Calculated properties

r2SCAN+rVV10 run on C11H14ClN3O [P21] finished: mean C Bader volume = 9.5 Å³, mean H Bader volume = 4.8 Å³, mean O Bader volume = 17.3 Å³, mean N Bader volume = 14.4 Å³, mean Cl Bader volume = 34.6 Å³
r²SCAN run on Pd4AgB [Immm] finished: mean Pd Bader volume = 15.8 Å³, mean Ag Bader volume = 15.9 Å³, mean B Bader volume = 6.0 Å³
r²SCAN run on CaLa2SnO6 [#148] finished: mean Ca Bader volume = 11.0 Å³, mean La Bader volume = 19.3 Å³, mean Sn Bader volume = 9.6 Å³, mean O Bader volume = 14.2 Å³
r²SCAN run on Y6P3TeS2 [#12] finished: mean Y Bader volume = 15.5 Å³, mean P Bader volume = 30.7 Å³, mean Te Bader volume = 37.0 Å³, mean S Bader volume = 29.7 Å³
r²SCAN run on Gd5Sn4 [#62] finished: mean Gd Bader volume = 21.3 Å³, mean Sn Bader volume = 38.2 Å³
r²SCAN run on Ca2NiP2 [#12] finished: mean Ca Bader volume = 13.7 Å³, mean Ni Bader volume = 16.8 Å³, mean P Bader volume = 26.9 Å³
r²SCAN run on Ta5Mo3 [#10] finished: mean Ta Bader volume = 16.5 Å³, mean Mo Bader volume = 17.9 Å³
r²SCAN run on Sc4Ru2In5 [#10] finished: mean Sc Bader volume = 11.9 Å³, mean Ru Bader volume = 23.5 Å³, mean In Bader volume = 27.6 Å³
r²SCAN run on Sc2Rh5B2As [P4/mbm] finished: mean Sc Bader volume = 9.8 Å³, mean Rh Bader volume = 16.4 Å³, mean B Bader volume = 7.8 Å³, mean As Bader volume = 15.6 Å³
r2SCAN+rVV10 run on Tl2GeSe3 [P-1] finished: mean Tl Bader volume = 31.0 Å³, mean Ge Bader volume = 15.2 Å³, mean Se Bader volume = 32.3 Å³
r2SCAN+rVV10 run on WTeSe3Br [#2] finished: mean W Bader volume = 14.0 Å³, mean Te Bader volume = 30.3 Å³, mean Se Bader volume = 27.6 Å³, mean Br Bader volume = 34.1 Å³
r2SCAN+U run on Zn2Ni3O8 [#186] finished: mean Zn Bader volume = 9.2 Å³, mean Ni Bader volume = 6.8 Å³, mean O Bader volume = 10.9 Å³